According to r²SCAN, Li2F (space group P-3m1) has a cell volume (3 atoms) of 35.31 Å³ and a volume per atom of 11.77 Å³. According to r²SCAN, intermetallic V₂MnIr₃ (space group #65) has a cell volume (Z = 2) of 164.5 Å³.